compound & symmetry & system & method & remark & result \\
\hline
orthorhombic FrEuI$_3$ & Cmcm & - & r2SCAN+rVV10 & - & electron effective mass along the a axis 0.32 m₀; electron effective mass along the b axis 0.80 m₀; effective mass of electrons along the crystallographic c axis 2.1 m₀ \\
orthorhombic YWB$_4$ & Pbam & substitutional carbon on the boron site (C$_{\mathrm{B}}$), site 4h at 0.13 0.97 0.5, in the growth that favours it most & r2SCAN with HSE06 band edges & - & E$_f$(q = +1, E$_F$ = E$_{VBM}$) 0.62 eV; E$_f$(q = 0, E$_F$ = E$_{VBM}$) 1.03 eV \\
monoclinic Nb$_2$S$_3$ & P2$_1$/m & - & r²SCAN & - & percentage lattice strain Δa/a at 1% volume dilatation 0.38; axial strain ε$_b$ (%) at a volume strain of 1% 0.35; percentage change in lattice constant c for a volume change of 1% 0.31 \\
orthorhombic K$_2$CoTe$_2$ & Ibam & no spin & GGA-PBEsol & - & volume per atom 31.9 Å³/atom \\
orthorhombic IrCu$_5$Zn$_6$ & Cmmm & - & r²SCAN & - & DOS at the Fermi level (SOC included) 0.32 per eV per atom; atomization energy per atom with SOC 3.02 eV/atom \\
orthorhombic Zr$_3$O$_3$N$_2$ & Cmc2$_1$ & at 300 K & r²SCAN & - & Λ$_{median}$ of heat-carrying phonons 62 nm; v$_{median}$ of heat-carrying phonons 3.5 km s⁻¹; median relaxation time τ of the heat carriers 15 ps \\
antiperovskite Sc$_3$AlC & - & negative charge carriers (e⁻) & HSE06 + SOC & - & Seebeck coefficient S at T = 300 K and doping concentration 1e+18 cm⁻³ -30 uV/K; Seebeck coefficient S at T = 300 K and doping concentration 1e+19 cm⁻³ -31 uV/K; Seebeck coefficient S at T = 300 K and doping concentration 1e+20 cm⁻³ -35 uV/K; Seebeck coefficient S at T = 300 K and doping concentration 1e+21 cm⁻³ -21 uV/K \\
Ti$_2$AlC(0001) (P6$_3$/mmc) with an Ir$_3$Si(101) (I4/mcm) overlayer & - & - & r2SCAN+rVV10 & - & ideal work of separation 6.28 J m-2; d$_{min}$ (film–substrate) 2.43 Å; ΔΦ (Ir$_3$Si relative to Ti$_2$AlC) 0.36 eV \\
β-Ga$_2$O$_3$ & C2/m & lithium–beryllium complex (Li$_{\mathrm{Ga}}$–Be$_{\mathrm{Ga}}$) & r²SCAN & the host may rearrange around Be_Ga–Li_Ga(+1) & complex binding energy for Be$_{\mathrm{Ga}}^{0}$ + Li$_{\mathrm{Ga}}^{+}$ → (Be$_{\mathrm{Ga}}$–Li$_{\mathrm{Ga}}$)$^{+}$ (positive = bound) 0.36 eV \\
L12 ScGa$_3$ & - & - & r²SCAN & - & elastic modulus c$_{11}$ 147 GPa; elastic modulus c$_{12}$ 51.4 GPa; elastic modulus c$_{44}$ 35.6 GPa \\
(123) tetragonal SrAu$_2$O$_4$ surface & I4$_1$/a & - & r²SCAN & may be polar & surface energy 1.57 J m-2 \\
monoclinic Ge$_3$Se$_4$ & C2/m & - & r²SCAN & - & elastic modulus c$_{46}$ 6.8 GPa \\